Simulation summary

r2SCAN gives Zn11RhLa (space group P-1, #2) a lattice constant a of 5.075 Å, a lattice constant b of 6.826 Å and a lattice constant c of 6.840 Å.

r2SCAN predicts that WTa3 (space group Immm, #71) has a field gradient Vzz (W) of -4.27 ×10²¹ V/m² and a field gradient's asymmetry (W) of 0.11.

r2SCAN gives Zr2BiO2 (space group I4/mmm, #139) a net magnetic moment of 0.00 μB/atom.

r2SCAN predicts that SrHgO2 (space group R-3m) has a highest phonon frequency of 722 cm-1, a highest longitudinal phonon frequency at gamma of 721 cm-1, a mean phonon frequency of 248 cm-1, a Debye temperature of the mean phonon frequency of 475 K, a widest phonon gap of 249 cm-1 and a zero point energy of 46.1 meV/atom.

r²SCAN+SOC predicts that KSbC2O6 (space group C2/c, #15) has a valence spin splitting of 0.00 meV, a valence spin splitting coefficient α of 0.00 eV Å, a conduction spin splitting of 0.00 meV and a conduction spin splitting coefficient α of 0.00 eV Å.

r2SCAN gives AuNiSr2As2 (space group P-6m2, #187) an interband ε2 (3 eV) of 7.0 and an interband ε2 (5 eV) of 5.3.

r²SCAN+rVV10 predicts that C2H13NO12Se2U (space group P-1, #2) has a field gradient Vzz (N) of 1.79 ×10²¹ V/m², a field gradient's asymmetry (N) of 0.09, a quadrupole coupling size (N) of 0.886 MHz, a highest NQR line (N) of 0.684 MHz, a field gradient Vzz (U) of 99.6 ×10²¹ V/m² and a field gradient's asymmetry (U) of 0.34.

r2SCAN predicts that Bi2AuMg6 (space group P-62m, #189) has a shear modulus of 20.4 GPa, a Young's modulus of 53.6 GPa, a Poisson ratio of 0.32, a density of 6.01 g/cm³, a hydrostatic bulk modulus of 48.5 GPa and a universal anisotropy index of 0.10.

r2SCAN gives a (0 2 1) slab of Ca2PN3 (space group Cmce, #64) (outermost layer Ca, subsurface N, Ca (out of CaN), N (out of CaN), P, N and Ca) a surface energy of 1.51 J/m2.

r²SCAN+rVV10 gives C15H12N2O4 (space group P-1, #2) an electrons per atom (filled shells, C 2p) of 2.7, a band centre from the valence band top (filled shells, C 2p) of -4.93 eV, an electrons per atom (filled shells, H 1s) of 0.7, a band centre from the valence band top (filled shells, H 1s) of -5.97 eV, an electrons per atom (filled shells, O 2p) of 4.4 and a band centre from the valence band top (filled shells, O 2p) of -3.97 eV.

r²SCAN+SOC predicts that holes in marcasite-type FeSe2 (space group Pnnm) (remark: The undoped crystal's own electrons and holes change the coefficient by 10 μV/K or more up to 10¹⁸ per cm³ at 600 K and up to 10¹⁹ at 900 K, and the second set's often at heavier doping and lower temperature too. Those values hang on the gap, and on giving electrons and holes the same relaxation time. r2SCAN usually makes a gap too narrow) has a highest power factor over relaxation time (with a coefficient of at least 100 microvolt per K, 300 K) of 7.5 ×10¹⁰ W/(m K² s).

PBEsol predicts that Hf3Pt3Ge2C (space group I-4m2) has a lowest optical phonon at the zone centre (negative if imaginary) of 48.09 cm⁻¹.

r²SCAN+rVV10 predicts that amorphous La88Si12 oxide (remark: a learned potential made the glass) has a density of 5.96 g/cm³.

HSE06 gives ilmenite-type calcium metastannate (remark: doubtful: it includes the strain energy of another functional's geometry) a formation energy of -2.34 eV/atom.

r²SCAN+rVV10 gives YbEuH2I2 (space group P4mm, #99) an energy above hull of 12 meV/atom, a cohesive energy of 3.33 eV/atom, a density of 6.77 g/cm³ and a formation energy with spin-orbit coupling of -1.268 eV/atom.

r2SCAN predicts that YRh2Bi2 (space group Pmmn) has a resistivity times mean free path along worst axis of 43.9 ×10⁻¹⁶ Ω m².

HSE06 predicts that a (1 1 0) slab of RhCrHf2 (space group P4/mmm, #123) (film thickness 6.8 Å) (remark: doubtful: it includes the strain energy of another functional's geometry) has a surface energy of 1.66 J/m2.

r²SCAN+rVV10 with HSE06 band edges predicts that I-42d AgInSe2(101) on I-42d AgAlTe2(101), fit 2 (remark: not checked against measurements) has a valence offset (film less substrate) of -0.33 eV and a conduction offset (film less substrate) of -1.41 eV.

PBEsol predicts that La4GeTe3 (space group Cmmm) has a bulk modulus of 60 GPa.

r²SCAN+U predicts that CaV2(PO4)3 (space group C2) has a mean electron effective mass of 26.00 m_e.

r²SCAN+rVV10 predicts that C11H8N2 (space group P-1) has an energy above hull of 270 meV/atom, a cohesive energy of 5.28 eV/atom and a density of 1.35 g/cm³.

r²SCAN+U+rVV10 gives cesium hexachlorotungstate(V) (space group C2/c, #15) a hole mass (along a) of 4.8 m_e and a hole mass (along b) of 8.6 m_e.

r2SCAN predicts that Sn2Pt2Ca (space group P4/nmm, #129) has a states at the Fermi level per eV per atom of its element (Ca 3d) of 0.33, a states at the Fermi level per eV per atom of its element (Pt 5d) of 0.26, a states at the Fermi level per eV per atom of its element (Sn 5s) of 0.042 and a states at the Fermi level per eV per atom of its element (Sn 5p) of 0.41.

r2SCAN gives ScGa2 (space group P6/mmm) a quadrupole coupling size (Ga) of 16.2 MHz and a highest NQR line (Ga) of 8.12 MHz.

r²SCAN+U gives TaInMn2O6 (space group R3, #146) (T/K = 300) a frequency below which heat is carried (50%) of 54 cm-1 and a frequency below which heat is carried (90%) of 145 cm-1.

HSE06 with spin-orbit coupling where it matters, at 300 K predicts that Zr3Ba8Sb4O24 (space group I4/mmm, #139) has a density-of-states mass of the electrons in HSE06 of 0.62 mₑ.

r2SCAN predicts that AuAgY2O4 (space group P-6m2, #187) (T/K = 600) has a lattice thermal conductivity (a) of 5.0 W/(m K), a lattice thermal conductivity (b) of 5.0 W/(m K) and a lattice thermal conductivity (c) of 6.4 W/(m K).

r²SCAN shifted to the HSE06 gap predicts that iron thiogermanate (space group Pnma, #62) has a refractive index at long wavelengths of 2.72, an electronic permittivity of 7.42, a refractive index at 589 nm of 3.07, a birefringence at long wavelengths of 0.146, a birefringence at 589 nm of 0.203 and an onset of direct absorption at 1 per μm of 2.22 eV.

r²SCAN+rVV10 gives PuTlS2 (space group P6_3/mmc, #194) a mean Bader charge (Tl) of 0.60 e, a mean Bader charge (Pu) of 1.81 e and a mean Bader charge (S) of -1.20 e.

HSE06 predicts that a (10-10) slab of CoAgRb2Cl6 (space group P-3m1, #164) (film thickness 17.8 Å) has a surface ionization energy of 6.05 eV.

LDA gives Pd3Rh (space group Cmmm, #65) a density of states within about 0.2 eV of the Fermi level of 1.859 states/eV per atom and a mean Fermi velocity of 2.695 10⁵ m/s.

r2SCAN gives zinc monoxide (space group P6_3mc, #186) (T/K = 300) a lattice thermal conductivity of 32 W/(m K), an isotopically pure lattice thermal conductivity of 35 W/(m K), a lattice thermal conductivity in 100 nm grains of 17 W/(m K), a lattice thermal diffusivity of 11 mm²/s, an isochoric heat capacity of 2.81 MJ/(m³ K) and a heat capacity weighted anharmonic linewidth percent of frequency of 0.73. As measured, ZnO (wurtzite, P63mc) has a thermal conductivity of 0.54 W/(cm K) (approximate value).